Calculated properties

crystal, space group, case, theory, result
Mo₆CoPt, "P4/mmm, no. 123", -, optB88-vdW, density of states N(E) averaged over approximately E_F ± 0.4 eV 1.039 states/eV per atom
HfTiNbSi6, Cm, "neutral Si vacancy (next to 4 Hf, 1 Nb and 4 Si), 36-atom cell", r2SCAN+SOC, density of states N(E) averaged over approximately E_F ± 0.4 eV 0.579 states/eV per atom
V₇Pd, "I4/mmm, no. 139", "neutral Vac_V (next to 2 Pd and 12 V), 32-atom cell", r2SCAN+rVV10, density of states N(E) averaged over approximately E_F ± 0.4 eV 1.098 states/eV per atom
CaLa₃Au₂Si₂, "P1, no. 1", -, HSE06 hybrid DFT, density of states N(E) averaged over approximately E_F ± 0.4 eV 0.563 states/eV per atom
D019 WCo₃, "P6₃/mmc, no. 194", "Ir_W, 1 in 6", r2SCAN meta-GGA, density of states N(E) averaged over approximately E_F ± 0.4 eV 0.682 states/eV per atom; spin polarisation of the electronic states near the Fermi level 2.52 %; M_tot per cell 13.67 μ_B; highest spin magnetic moment among all atomic sites 0.972 μ_B
ordered Sn₀.₃₇₅Si₀.₆₂₅, "P3m1, no. 156", "Al_Sn (next to 3 Si and 1 Sn), 16.7% Al", DFT (PBEsol), density of states N(E) averaged over approximately E_F ± 0.4 eV 0.203 states/eV per atom
LuIn, "P4/mmm, no. 123", -, r2SCAN meta-GGA, density of states N(E) averaged over approximately E_F ± 0.4 eV 0.652 states/eV per atom; frequency of the highest optical mode at Γ in the computed cell 149.0 cm^-1
MnGaGe, P4/nmm, spins ferromagnetic, AM05, density of states N(E) averaged over approximately E_F ± 0.4 eV 0.588 states/eV per atom; spin polarisation of the electronic states near the Fermi level -1.37 %
MnRuAs2P2, P2, 2 + 2 superlattice, DFT (PBEsol), density of states N(E) averaged over approximately E_F ± 0.4 eV 0.395 states/eV per atom; spin polarisation of the electronic states near the Fermi level -48.27 %; highest spin magnetic moment among all atomic sites 1.208 μ_B
Zr4P2SeS3, Pm, -, rVV10, density of states N(E) averaged over approximately E_F ± 0.4 eV 0.345 states/eV per atom; Voigt–Reuss–Hill shear modulus 29.60 GPa; Hill-averaged Young's modulus 74.62 GPa; frequency of the highest optical mode at Γ in the computed cell 367.3 cm^-1; mixing energy relative to Zr₂PS₂ and Zr₂PSe₂ in the R-3m structure 0.932 meV per atom; ν_VRH 0.261
AgPt, "P4/nmm, no. 129", 4 + 4 superlattice, MS-B86bl, density of states N(E) averaged over approximately E_F ± 0.4 eV 0.775 states/eV per atom
Ta5CrC6, P-1, -, DFT (PBEsol), density of states N(E) averaged over approximately E_F ± 0.4 eV 0.356 states/eV per atom; spin polarisation of the electronic states near the Fermi level 11.45 %; highest spin magnetic moment among all atomic sites 1.587 μ_B